DFT results

r2SCAN+rVV10 predicts that Tl2Bi3O4Br3 (P4/mmm) has a calculated bandgap energy of 1.55 eV.

optB88-vdW predicts that zircon lutetium orthovanadate (at 9 GPa) has a calculated bandgap energy of 2.95 eV. Experimentally, LuVO4 (I41/amd) at ambient pressure has a band gap of 3.8 eV (single crystal).

rSCAN gives R8 Sn (R-3) a calculated bandgap energy of 0.00 eV. In experiments on Sn (α (gray tin), Fd-3m), the band gap is 0.0 eV (zero-gap).

HSE06@PBE gives InGaS2 (P-6m2) a calculated bandgap energy of 1.82 eV.